Calculated properties

Compound & Symmetry & Theory & Remark & Result \\
\hline
Ga2SbAs & I-42d & RPBE & relaxed again to a volume 9% larger than its try's & RPBE adsorption energy of C 4.07 eV \\
As$_2$Nb$_5$Se$_2$(10$\bar{1}$) surface & C2/m & RPBE & - & RPBE adsorption energy of C 2.95 eV; RPBE adsorption energy of O -0.81 eV; difference in energy of adsorption (C minus O) at the GGA-RPBE level 3.75 eV \\
Ba$_3$Zn$_4$(010) surface & Cmcm & RPBE & relaxed again to a volume 9% larger than its try's & RPBE adsorption energy of C 2.79 eV \\